DFT results

monoclinic Cu2GeO3 [C2/m], temperature: 300
functional: Boltzmann equation in the hybrid HSE06
average lattice thermal conductivity at 300 K from the Boltzmann transport equation (HSE06): 11.00 W/mK
lattice thermal conductivity along the least conductive direction at 300 K (BTE, HSE06): 5.71 W/mK
max-to-min anisotropy ratio of the phonon thermal conductivity at 300 K from HSE06 BTE calculations: 2.88
average phonon linewidth-to-frequency ratio at 300 K from the Boltzmann transport equation with HSE06: 1.75 %
off-diagonal share of the lattice thermal conductivity at 300 K in an HSE06 BTE calculation: 2.58 %

trigonal Mg12Se2S21 [P3], temperature: 300
functional: Boltzmann equation in the hybrid HSE06
average lattice thermal conductivity at 300 K from the Boltzmann transport equation (HSE06): 1.45 W/mK
lattice thermal conductivity along the least conductive direction at 300 K (BTE, HSE06): 1.41 W/mK
max-to-min anisotropy ratio of the phonon thermal conductivity at 300 K from HSE06 BTE calculations: 1.09
average phonon linewidth-to-frequency ratio at 300 K from the Boltzmann transport equation with HSE06: 3.08 %
off-diagonal share of the lattice thermal conductivity at 300 K in an HSE06 BTE calculation: 45.79 %

GaAl3N4 [R3m], temperature: 300, grain: 20
functional: Boltzmann equation in the hybrid HSE06
average lattice thermal conductivity at 300 K from the Boltzmann transport equation (HSE06): 137.65 W/mK
lattice thermal conductivity along the least conductive direction at 300 K (BTE, HSE06): 75.22 W/mK
max-to-min anisotropy ratio of the phonon thermal conductivity at 300 K from HSE06 BTE calculations: 2.24
average phonon linewidth-to-frequency ratio at 300 K from the Boltzmann transport equation with HSE06: 0.20 %
off-diagonal share of the lattice thermal conductivity at 300 K in an HSE06 BTE calculation: 1.00 %

cubic double perovskite Sr2AlNbO6, temperature: 300
functional: Boltzmann equation in the hybrid HSE06
average lattice thermal conductivity at 300 K from the Boltzmann transport equation (HSE06): 9.38 W/mK
lattice thermal conductivity along the least conductive direction at 300 K (BTE, HSE06): 9.38 W/mK
max-to-min anisotropy ratio of the phonon thermal conductivity at 300 K from HSE06 BTE calculations: 1.00
average phonon linewidth-to-frequency ratio at 300 K from the Boltzmann transport equation with HSE06: 2.08 %
off-diagonal share of the lattice thermal conductivity at 300 K in an HSE06 BTE calculation: 7.40 %

rhombohedral Sr6YGa(BO3)6 [R-3], temperature: 300
functional: Boltzmann equation in the hybrid HSE06
average lattice thermal conductivity at 300 K from the Boltzmann transport equation (HSE06): 1.69 W/mK
lattice thermal conductivity along the least conductive direction at 300 K (BTE, HSE06): 1.60 W/mK
max-to-min anisotropy ratio of the phonon thermal conductivity at 300 K from HSE06 BTE calculations: 1.17
average phonon linewidth-to-frequency ratio at 300 K from the Boltzmann transport equation with HSE06: 3.05 %
off-diagonal share of the lattice thermal conductivity at 300 K in an HSE06 BTE calculation: 25.44 %

tetragonal MgHgSi2As4 [I-4], temperature: 300, grain: 50
functional: Boltzmann equation in the hybrid HSE06
average lattice thermal conductivity at 300 K from the Boltzmann transport equation (HSE06): 4.46 W/mK
lattice thermal conductivity along the least conductive direction at 300 K (BTE, HSE06): 4.09 W/mK
max-to-min anisotropy ratio of the phonon thermal conductivity at 300 K from HSE06 BTE calculations: 1.13
average phonon linewidth-to-frequency ratio at 300 K from the Boltzmann transport equation with HSE06: 1.18 %
off-diagonal share of the lattice thermal conductivity at 300 K in an HSE06 BTE calculation: 1.86 %
κl,avg (HSE06, T = 300 K, grain size 50 nm): 1.8 W/mK

ZnBe2Te3 [Imm2], temperature: 300
functional: Boltzmann equation in the hybrid HSE06
average lattice thermal conductivity at 300 K from the Boltzmann transport equation (HSE06): 21.46 W/mK
lattice thermal conductivity along the least conductive direction at 300 K (BTE, HSE06): 19.00 W/mK
max-to-min anisotropy ratio of the phonon thermal conductivity at 300 K from HSE06 BTE calculations: 1.31
average phonon linewidth-to-frequency ratio at 300 K from the Boltzmann transport equation with HSE06: 0.54 %
off-diagonal share of the lattice thermal conductivity at 300 K in an HSE06 BTE calculation: 0.38 %

trigonal ordered Ga0.5Al0.5N [P3m1], temperature: 300
functional: Boltzmann equation in the hybrid HSE06
average lattice thermal conductivity at 300 K from the Boltzmann transport equation (HSE06): 187.21 W/mK
lattice thermal conductivity along the least conductive direction at 300 K (BTE, HSE06): 134.89 W/mK
max-to-min anisotropy ratio of the phonon thermal conductivity at 300 K from HSE06 BTE calculations: 1.58
average phonon linewidth-to-frequency ratio at 300 K from the Boltzmann transport equation with HSE06: 0.30 %
off-diagonal share of the lattice thermal conductivity at 300 K in an HSE06 BTE calculation: 0.00 %

monoclinic ZnTiNb2O8 [C2/c], temperature: 300, grain: 20
functional: Boltzmann equation in the hybrid HSE06
average lattice thermal conductivity at 300 K from the Boltzmann transport equation (HSE06): 3.75 W/mK
lattice thermal conductivity along the least conductive direction at 300 K (BTE, HSE06): 2.62 W/mK
max-to-min anisotropy ratio of the phonon thermal conductivity at 300 K from HSE06 BTE calculations: 1.77
average phonon linewidth-to-frequency ratio at 300 K from the Boltzmann transport equation with HSE06: 3.04 %
off-diagonal share of the lattice thermal conductivity at 300 K in an HSE06 BTE calculation: 19.52 %
κl,avg (HSE06, T = 300 K, grain size 20 nm): 2.22 W/mK